- IrCoRhAl4 [Amm2]: GGA-PBEsol cell volume V 196.6 Å³, number of atoms in the cell 14, volume per atom 14.05 Å³
- MgCdS2 [P3m1]: GGA-PBE unit-cell volume 98.22 Å³, number of formula units Z 1